DFT results

[DFT (r2SCAN)] YTi2TaO8 in I-4m2: conventional cell volume (24 atoms) = 297.4 Å³, volume per atom = 12.39 Å³
[DFT (r2SCAN)] hexagonal ZnEr2Ge3 in P6/mmm: conventional cell volume = 237.6 Å³, number of formula units Z = 2
[DFT (r2SCAN)] hexagonal La5Ge3 in P63/mcm: conventional cell volume (Z = 2) = 490.6 Å³, volume per atom = 30.66 Å³
[RPBE] tetragonal Sb2O5 (antimonic oxide) in I4/mmm: conventional cell volume (Z = 2) = 291.7 Å³
[DFT (r2SCAN)] hexagonal ZnMo2N in P63mc: conventional cell volume (8 atoms) = 101.0 Å³, volume per atom = 12.63 Å³
[TM] rock-salt indium(II) telluride: conventional cell volume = 232.9 Å³, number of formula units Z = 4, volume per atom = 29.11 Å³
[SevenNet-l3i5 (machine-learned potential)] hexagonal ferrous telluride in P63/mmc: conventional cell volume (Z = 2) = 73.90 Å³, volume per atom = 18.48 Å³
[PET-OMAD-S (machine-learned potential)] Hf2NbCN2 in P3m1: conventional cell volume = 68.11 Å³, number of formula units Z = 1
[DFT (PBE)] tetragonal Al5P4As in I-4: conventional cell volume = 427.2 Å³, number of formula units Z = 2
[DFT (LDA)] rhombohedral HgZn4Te5 in R3m: conventional cell volume (hexagonal axes) = 842.9 Å³, number of formula units Z = 3
[HSEsol] hexagonal In2ZnPt in P63/mmc: conventional cell volume = 149.1 Å³, number of atoms in the cell = 8
[DFT (r2SCAN)] tetragonal YbHF in P4/nmm: conventional cell volume (6 atoms) = 76.98 Å³